Computed values

Task: estimate the r²SCAN+U+rVV10 result for trigonal KSnVCl₆ (P312).
Answer: average electron effective mass 4.60 m_0

Q: What does r2SCAN meta-GGA give for trigonal Ti₃Pd₄Sn₂ (P3̄m1)?
A: The Im ε_inter at ħω = 0.5 eV is 40, the Im ε_inter at ħω = 0.75 eV is 35, the Im ε_inter at ħω = 1 eV is 32, the Im ε_inter at ħω = 1.25 eV is 30, the Im ε_inter at ħω = 1.5 eV is 25 and the Im ε_inter at ħω = 2 eV is 17.

Q: What does r²SCAN shifted to the HSE06 gap give for trigonal AcZnPuO₆ (P312)?
A: The refractive index perpendicular to the c axis at 589 nm is 2.39 and the c-axis refractive index at 589 nm is 2.29.

Task: estimate the r2SCAN meta-GGA result for Ta2W (I4/mmm).
Answer: DOS(E_F) (with SOC) 0.92 per eV per atom and binding energy per atom relative to free atoms (SOC included) 7.62 eV/atom

Task: estimate the r2SCAN meta-GGA result for rhombohedral ordered In₀.₅Al₀.₅F₃ (R3̄).
Answer: in-plane (ab) electron effective mass 0.63 m_0 and m_e*[001] 0.58 m_0

Q: What does r²SCAN+rVV10 shifted to the HSE06 gap give for Cs2LiIrBr6 (P-3m1)?
A: The static refractive index n(0) is 1.93, the optical dielectric constant is 3.73, the real refractive index (589 nm) is 1.99, the birefringence in the long-wavelength limit is 0.005, the birefringence at 589 nm is 0.008 and the Abbe coefficient is 22.

Task: estimate the r2SCAN meta-GGA result for Sc2Ta4C3P3 (C2/c).
Answer: density of electronic states at ε_F 0.26 per eV per atom

Q: What does HSE06 hybrid DFT give for monoclinic CuAgCd₄Ga₂Se₈ (Pm)?
A: The ΔH_f is -0.67 eV/atom.

Task: estimate the r2SCAN meta-GGA result for Na2PdRh2Se6 (C2/m).
Answer: splitting of the top two valence bands 0.07 eV

Task: estimate the r²SCAN+rVV10 result for the (100) surface of CsK2P (Fm-3m).
Answer: surface energy per unit area 0.34 J/m2

Q: What does rVV10 give for hexagonal TiS₂ (P6₃mc) (+2.4% biaxial strain in the (0001) plane)?
A: The minimum optical phonon frequency ω_min at the Γ point (imaginary modes negative) is 22.73 cm^-1.

Task: estimate the r2SCAN meta-GGA result for orthorhombic Rb₂SnO₂ (P2₁2₁2₁).
Answer: n-type DOS effective mass 1.9 m_0, CB effective density of states at room temperature 6.4e+19 cm^-3, spacing of the two lowest CBs 0.00 eV, m_h 2.0 m_0, hole DOS mass m_dh 1.8 m_0 and valence-band effective DOS at room temperature 6.3e+19 cm^-3

Q: What does r²SCAN+rVV10 give for Im-3m V(110) on C2/c Cu6Sn5(100), fit 2?
A: The W_sep is 3.21 J/m2, the minimum atom–atom distance between film and substrate is 2.49 Å and the junction contact potential is 0.580 eV.

Task: estimate the r2SCAN meta-GGA result for orthorhombic V₅Al (Cmmm).
Answer: volume dependence of the magnetic moment, ∂ln m/∂ln V 3.05 and bulk modulus (K) 144 GPa

Task: estimate the r²SCAN+rVV10 result for orthorhombic Cs₆Po₂Se (Immm).
Answer: n-type DOS effective mass 0.31 m_0, CB effective density of states at room temperature 4.3e+18 cm^-3, spacing of the two lowest CBs 0.73 eV, m_h 4.1 m_0, hole DOS mass m_dh 8.0 m_0 and valence-band effective DOS at room temperature 5.7e+20 cm^-3

Task: estimate the r2SCAN meta-GGA result for monoclinic SrMgCu (C2/m).
Answer: Sr 4d partial density of states at the Fermi level per eV per Sr atom 0.94 and Cu 3d partial density of states at the Fermi level per eV per Cu atom 0.074

Q: What does rev-vdW-DF2 give for BiInO3 (Pna21) (+1.5% biaxial strain in the (010) plane)?
A: The computed smallest valence-to-conduction band gap at the same k-point is 3.106 eV.

Task: estimate the r²SCAN+rVV10 result for monoclinic Ba₆Te₅S (C2/m).
Answer: Pugh's ratio B/G 1.73, longitudinal speed of sound 3.46 km s⁻¹, transverse elastic wave velocity v_t 1.98 km s⁻¹, mean acoustic wave velocity 2.20 km s⁻¹, Debye temperature θ_D 189 K and κ_ph,min 0.35 W m-1 K-1

Task: estimate the r2SCAN meta-GGA result for monoclinic Np(PO₄)F (P2₁/c).
Answer: formation energy relative to the convex hull 0.0 meV per atom, energy of cohesion 6.02 eV/atom, calculated density 6.13 g/cc and formation energy per atom including spin-orbit coupling -3.161 eV/atom

Task: estimate the r2SCAN meta-GGA result for tetragonal Nb₂S (P4/nmm).
Answer: V/N 17.6 Å^3/atom

Q: What does GGA-PBEsol give for monoclinic InAl₃Ga₂N₆ (Cm) (+3% biaxial strain in the (001) plane, other dimensions held)?
A: The minimum optical phonon frequency ω_min at the Γ point (imaginary modes negative) is 137.9 cm^-1, the mean electronic dielectric constant ε_∞ is 5.717 and the direction-averaged n(0) is 2.391.

Q: What does r2SCAN meta-GGA give for tetragonal CsIr₂As₂ (I4/mmm)?
A: The As quadrupolar coupling constant C_Q (absolute value) is 54.9 MHz and the As NQR frequency ν_NQR (highest line) is 27.4 MHz.

Q: What does r2SCAN meta-GGA give for monoclinic Sr₂Tc₂Si₂C (C2/m)?
A: The Im ε_inter at ħω = 3 eV is 10 and the Im ε_inter at ħω = 5 eV is 5.6.

Q: What does TM give for cubic MgRuIrGa (F4̄3m)?
A: The density of states within about 0.2 eV of the Fermi energy is 0.853 states/eV per atom and the ⟨v_F⟩ is 4.956 10⁵ m/s.